r2SCAN+rVV10 gives non-crystalline Si₂₃.₆Li₁₂B₄.₄O₅₉.₉ (remark: a learned potential made the glass) a high-frequency dielectric constant ε_∞ of 2.34 and a total static dielectric constant of 5.60.
DFT-r2SCAN gives a random alloy of ScS0.5P0.5 (space group Fm-3m) a cell volume per atom of 18 A^3/atom.
r2SCAN+rVV10 gives double perovskite Cs₂AgAsCl₆ an E_hull of 0.0 meV atom⁻¹, an atomization energy per atom of 3.07 eV/atom and a ρ_calc of 3.97 g/cm^3.
DFT-HSE06 gives tetragonal K₂HgGeTe₄ (space group No. 121) a computed band gap of 0.9 eV.